ZnPt2Ca8 [Cm] was studied in DFT-r2SCAN, where its density of states at the Fermi energy including spin-orbit interaction equals 0.71 per eV per atom and its cohesive energy with SOC equals 3.02 eV/atom.
Ga2PtHf2 [P4/mbm] was studied in DFT-r2SCAN, where its density of states at the Fermi energy including spin-orbit interaction equals 0.26 per eV per atom.
Hf3Mo2Au [P4/mmm] was studied in DFT-r2SCAN, where its density of states at the Fermi energy including spin-orbit interaction equals 0.86 per eV per atom.
Within DFT-r2SCAN, LaAu4Ga [Cmcm] is found to have a density of states at the Fermi energy including spin-orbit interaction of 0.42 per eV per atom.
Ta2CrB2 [P4/mbm] was studied in DFT-r2SCAN, where its density of states at the Fermi energy including spin-orbit interaction equals 0.26 per eV per atom and its cohesive energy with SOC equals 6.91 eV/atom.
Within DFT-r2SCAN, BiPd6Sr2 [C2/m] is found to have a density of states at the Fermi energy including spin-orbit interaction of 0.46 per eV per atom.
Sn5Pt3Ca2 [Cmc2_1] was studied in DFT-r2SCAN, where its density of states at the Fermi energy including spin-orbit interaction equals 0.25 per eV per atom.
Within r²SCAN+rVV10, Bi2Sn2Hg [I4/mmm] is found to have a density of states at the Fermi energy including spin-orbit interaction of 0.35 per eV per atom.
Within DFT-r2SCAN, AuPd3Y2Si4 [P-4m2] is found to have a density of states at the Fermi energy including spin-orbit interaction of 0.36 per eV per atom.
Sn4AuAs3 [R3m] was studied in r²SCAN+rVV10, where its density of states at the Fermi energy including spin-orbit interaction equals 0.23 per eV per atom.
GaPt6Nb [P4/mmm] was studied in DFT-r2SCAN, where its density of states at the Fermi energy including spin-orbit interaction equals 0.20 per eV per atom.
Within DFT-r2SCAN, PtSc3Si3 [C2/m] is found to have a density of states at the Fermi energy including spin-orbit interaction of 0.41 per eV per atom and a cohesive energy with SOC of 5.47 eV/atom.
AmPdSr2O6 [P2_1/c] was studied in DFT-r2SCAN, where its density of states at the Fermi energy including spin-orbit interaction equals 0.05 per eV per atom.
BaCu2Sb2 [C2/m] was studied in DFT-r2SCAN, where its density of states at the Fermi energy including spin-orbit interaction equals 0.25 per eV per atom.
Within DFT-r2SCAN, SnBaGe [P6_3/mmc] is found to have a density of states at the Fermi energy including spin-orbit interaction of 0.10 per eV per atom.
Bi2PdHo5 [Pnma] was studied in r²SCAN+rVV10 (remark: 4f levels left out), where its density of states at the Fermi energy including spin-orbit interaction equals 0.57 per eV per atom.